DFT results

* orthorhombic TmFeB$_4$ (space group Pbam): PBE volume of the unit cell 221.0 Å³, number of atoms in the cell 24
* orthorhombic WMoN$_2$ (space group Imm2): PBEsol volume of the unit cell 80.41 Å³, number of formula units Z 2, volume per atom 10.05 Å³
* cubic GaSb: PBEsol volume of the unit cell (8 atoms) 228.6 Å³
* tetragonal ZrGeO$_4$ (space group I$\bar{4}$m2): PBE volume of the unit cell (12 atoms) 155.9 Å³
* trigonal Pd$_9$InSb$_2$ (space group P$\bar{3}$m1): HSE06 volume of the unit cell (12 atoms) 192.2 Å³
* monoclinic Pb$_3$MoO$_6$ (space group C2/m): PET-OMAD-S (machine-learned potential) volume of the unit cell (Z = 2) 302.6 Å³, volume per atom 15.13 Å³
* Li2La2In11Ga (space group Fmm2): r2SCAN volume of the unit cell 1570 Å³, number of atoms in the cell 64
* trigonal ZrMo$_3$S$_6$Te$_2$ (space group P3m1): r2SCAN+D3(BJ) volume of the unit cell (12 atoms) 247.0 Å³
* ThAgPO (space group P4/nmm): r2SCAN volume of the unit cell 139.6 Å³, number of formula units Z 2
* orthorhombic Pb$_3$Cd$_2$Se$_2$Te$_3$ (space group Immm): r2SCAN volume of the unit cell 603.6 Å³, number of atoms in the cell 20
* tetragonal NbW$_2$Al (space group P4/mmm): PBEsol volume of the unit cell 63.27 Å³, number of formula units Z 1
* cubic MgPtZn$_4$ (space group F$\bar{4}$3m): r2SCAN volume of the unit cell 342.0 Å³, number of atoms in the cell 24
* TiRu2Ni (space group I-4m2): SevenNet-0 (machine-learned potential) volume of the unit cell 107.7 Å³, number of formula units Z 2
* trigonal ZrVBr$_6$ (space group P$\bar{3}$1m): optPBE-vdW volume of the unit cell 251.1 Å³, number of atoms in the cell 8
* SnI2Cl6 (space group Cm): rev-vdW-DF2 volume of the unit cell (18 atoms) 655.4 Å³, volume per atom 36.41 Å³
* tetragonal YMnRuSi$_2$ (space group I$\bar{4}$m2): r2SCAN volume of the unit cell (10 atoms) 163.0 Å³, volume per atom 16.30 Å³
* tetragonal Cu$_8$Ni$_4$InSn$_3$ (space group I4mm): HSE06 (remark: doubtful: it relaxed to a cell whose proportions differ from the given one's by over 8%) volume of the unit cell (32 atoms) 439.2 Å³, volume per atom 13.73 Å³
* cubic Fe (space group Fm$\bar{3}$m): vdW-DF-cx (remark: doubtful) volume of the unit cell (4 atoms) 39.90 Å³
* rhombohedral Pb$_2$SnNbO$_6$ (space group R3m): r2SCAN+rVV10 volume of the unit cell (hexagonal axes, 30 atoms) 412.7 Å³, volume per atom 13.76 Å³
* orthorhombic TiMo (space group Cmmm): r2SCAN volume of the unit cell (Z = 2) 63.24 Å³
* RuCu (space group P-6m2): LDA volume of the unit cell (Z = 1) 24.61 Å³, volume per atom 12.31 Å³
* tetragonal Cd$_2$ScPd$_3$ (space group P4/mmm): r2SCAN volume of the unit cell (6 atoms) 103.9 Å³
* IrSe2 (space group Pnma): AM05 volume of the unit cell (24 atoms) 465.6 Å³
* monoclinic Zn$_7$S$_3$TeSe$_3$ (space group Cm): MACE-MPA-0 (machine-learned potential) volume of the unit cell (Z = 2) 641.7 Å³
* monoclinic In$_3$SbSeTe$_5$ (space group Cm): PBE volume of the unit cell (Z = 2) 652.4 Å³, volume per atom 32.62 Å³
* ScNbO4 (space group P-4m2): PBE volume of the unit cell 64.62 Å³, number of atoms in the cell 6
* CdI2-type TiCl$_2$: r2SCAN volume of the unit cell (Z = 1) 69.33 Å³, volume per atom 23.11 Å³
* HfZr2Se6 (space group P-31c): r2SCAN+D3(BJ) volume of the unit cell (Z = 2) 456.7 Å³, volume per atom 25.37 Å³
* monoclinic BiSc$_3$N$_4$ (space group C2/m): PBEsol volume of the unit cell 200.4 Å³, number of formula units Z 2, volume per atom 12.53 Å³
* trigonal LuAgPo$_2$ (space group P3m1): HSE06 volume of the unit cell (Z = 1) 136.3 Å³, volume per atom 34.08 Å³
* BaLaNbO5 (space group P21/c): r2SCAN volume of the unit cell 499.2 Å³, number of atoms in the cell 32
* CsK2LaI6 (space group R3): r2SCAN volume of the unit cell (hexagonal axes) 1598 Å³, number of formula units Z 3